Simulation summary

Cc Cu2SnS3(010)/P31c Si3N4(10-10) by r²SCAN+rVV10 → interfacial work of separation 1.66 J/m2, minimum distance across the interface d_min 2.04 angstrom, interface dipole Δ 1.09 eV
Fm-3m Ca(110)/Pnma LaFeO3(100) by r²SCAN+rVV10 (remark: this method failed a lab check: work of separation) → interfacial work of separation 2.36 J/m2
Pm-3m BaNbO3(100)/Im-3m K(100) by r²SCAN+rVV10 → interfacial work of separation 0.84 J/m2, minimum distance across the interface d_min 2.71 angstrom, interfacial contact potential 0.38 eV
Fm-3m Al(110)/Cmcm BaCu4S3(011) by r²SCAN+rVV10 (remark: this method failed a lab check: work of separation) → interfacial work of separation 1.43 J/m2
Fm-3m NaCl(100)/F-43m GaSb(100) by r²SCAN+rVV10 → interfacial work of separation 0.218 J/m2, minimum distance across the interface d_min 2.65 angstrom, interface dipole Δ -0.562 eV
P63mc BeO(11-20)/P213 RuSi(110) by r²SCAN+rVV10 → interfacial work of separation 0.66 J/m2, minimum distance across the interface d_min 1.78 angstrom, interface dipole Δ -1.81 eV
Cmcm YSi(001) on Pnma Cr3C(001) by r²SCAN+rVV10 → interfacial work of separation 3.52 J/m2, minimum distance across the interface d_min 2.27 angstrom, interfacial contact potential -1.17 eV
Fm-3m Pt(100)/P4/nmm PbClF(001) by r²SCAN+rVV10 (remark: this method failed a lab check: work of separation) → interfacial work of separation 0.935 J/m2